cesium tetrabromoaluminate (space group Pnma, #62), holes / HSE06+SOC / thermopower S with 1e+18 carriers/cm³ at 900 K 786 μV/K / thermopower S with 1e+19 carriers/cm³ at 900 K 588 μV/K / thermopower S with 1e+20 carriers/cm³ at 900 K 390 μV/K / thermopower S with 1e+21 carriers/cm³ at 900 K 196 μV/K
Y2ScS3 (space group P-3m1, #164) / DFT (r2SCAN) / absorptive part of the interband relative permittivity at 3 eV 1.2 / absorptive part of the interband relative permittivity at 5 eV 3.7
CaGeWO6 (space group P-31c, #163), temperature: 300 K / DFT (r2SCAN) / phonon frequency below which 50% of the heat is carried 60 cm-1 / phonon frequency below which 90% of the heat is carried 139 cm-1
ZrSnTe (space group P4/nmm, #129) / DFT (r2SCAN) / E_f -0.78 eV atom⁻¹
amorphous SiO2/largely crystalline HfO2 with a mixed oxide layer of 75% Ti and 25% Lu / DFT (r2SCAN) (remark: a learned potential made the glass) / threshold voltage shift -0.099 V / extra thickness 2.477 angstrom / energy per cation relative to the crystalline oxide 0.121 eV
CuAu2F8 (space group P21/c), neutral F vacancy, site 4e at 0.08 0.73 0.25, F-rich / DFT (r2SCAN) / unrelaxed defect formation energy 2.88 eV / change in total magnetization 1 μ_B
Hf2RuZn (space group Fm-3m, #225) / DFT (LDA) / lowest q = 0 optical phonon frequency ν_opt (minus sign if imaginary) 100.0 cm-1
Cd4TeSe2S (space group I-42m, #121), holes / r2SCAN+SOC (remark: The undoped crystal's own electrons and holes change the coefficient by 10 μV/K or more up to 10¹⁸ per cm³ at 900 K, and the second set's often at heavier doping and lower temperature too. Those values hang on the gap, and on giving electrons and holes the same relaxation time. r2SCAN usually makes a gap too narrow. HSE06 gives these bands a gap of 1.43 eV) / thermopower S with 1e+18 carriers/cm³ at 900 K 658 μV/K / thermopower S with 1e+19 carriers/cm³ at 900 K 481 μV/K / thermopower S with 1e+20 carriers/cm³ at 900 K 289 μV/K / thermopower S with 1e+21 carriers/cm³ at 900 K 128 μV/K
ordered Mg1.5Zn0.5Au (space group P4/mmm, #123) / DFT (r2SCAN) / absorptive part of the interband relative permittivity at 3 eV 3.4 / absorptive part of the interband relative permittivity at 5 eV 2.7
K2CdI2Br2 (space group Ama2) / r2SCAN+rVV10 / electron density-of-states effective mass 0.46 m_0 / Nc at 300 K 7.7e+18 cm^-3 / ΔE to next CB 0.78 eV / hole eff. mass 5.7 m_0 / density of states effective mass of holes 9.4 m_0 / valence-band effective DOS at 300 K 7.2e+20 cm^-3
ordered Sn0.2Si0.4Ge0.4 (space group Cm, #8) / hybrid DFT (HSE06) (remark: without LO-TO splitting) / maximum zone-center phonon frequency (no LO-TO splitting) 409 cm-1
HfTaCr4 (space group F-43m, #216) / DFT (r2SCAN) / N(EF) with SOC 0.53 per eV per atom / cohesive energy per atom with spin-orbit coupling (SOC) 4.52 eV atom⁻¹